Simulation summary

| compound | space group | method | result |
|---|---|---|---|
| CrSn7O16 | R-3 | r2SCANh | unit cell volume (hexagonal axes) 766.8 Å³; number of formula units Z 3; volume per atom 10.65 Å³ |
| Ag2CdSiTe4 | I-42m | r2SCAN+rVV10 | volume of the conventional unit cell 495.7 Å³; number of atoms in the cell 16; volume per atom 30.98 Å³ |
| Ba2Ir2Al7Tl | P2/m | r²SCAN | unit-cell volume 269.6 Å³; number of formula units Z 1 |
| BaSrY4O8 | Pmc21 | r²SCAN | unit cell volume 423.4 Å³; number of atoms in the cell 28; volume per atom 15.12 Å³ |